We ran r2SCAN on Ir₂ThB₂ (Fddd, orthorhombic) and found that its conventional cell volume is 604.4 Å³ and its number of formula units Z is 8.